crystal  symmetry  theory  remark  result
zinc-blende Sn0.5Ge0.5  -  LAK  -  cell volume V (8 atoms) 245.4 Å³; volume per atom 30.68 Å³
orthorhombic IrHf2VO8  #35  LDA  -  cell volume V 264.2 Å³; number of formula units Z 2
rhombohedral NaLiTa2O6  #146  MACE-MPA-0 (machine-learned potential)  -  cell volume V (hexagonal axes) 351.5 Å³; number of formula units Z 3; volume per atom 11.72 Å³
tetragonal Sr2LiAgTe2F2  #115  PET-MAD-S 1.6 (machine-learned potential)  -  cell volume V 180.1 Å³; number of formula units Z 1
AuCuSn2  Pnnm  PET-OMat-S (machine-learned potential)  -  cell volume V 174.1 Å³; number of formula units Z 2; volume per atom 21.76 Å³
tetragonal MoRu2Pd2Be3  #123  r²SCAN  -  cell volume V (Z = 1) 95.52 Å³; volume per atom 11.94 Å³
cubic HfCrCo4  #216  r²SCAN  -  cell volume V 311.0 Å³; number of formula units Z 4
rhombohedral MgSbO3  #146  r²SCAN  -  cell volume V (hexagonal axes, 30 atoms) 351.6 Å³
orthorhombic Ba2ZnSe3  #62  r²SCAN+rVV10  -  cell volume V 709.2 Å³; number of atoms in the cell 24
Fe16IrAu  C2/m  PBEsol  -  cell volume V 418.8 Å³; number of formula units Z 2
monoclinic Sn3Te4  #12  MACE-MPA-0 (machine-learned potential)  doubtful  cell volume V 460.9 Å³; number of atoms in the cell 14
rhombohedral Sr2BiI  #166  MACE-MPA-0 (machine-learned potential)  -  cell volume V (hexagonal axes) 497.4 Å³; number of formula units Z 3
PtGeTe  P213  r²SCAN  -  cell volume V 249.6 Å³; number of atoms in the cell 12; volume per atom 20.80 Å³
orthorhombic Mn2FePd3  #65  LDA  doubtful  cell volume V (Z = 2) 153.8 Å³
YTaAs  I4/mmm  PET-OMAD-S (machine-learned potential)  -  cell volume V (Z = 4) 238.1 Å³
TiZnMg2  P4/mmm  PBEsol  -  cell volume V (4 atoms) 70.19 Å³; volume per atom 17.55 Å³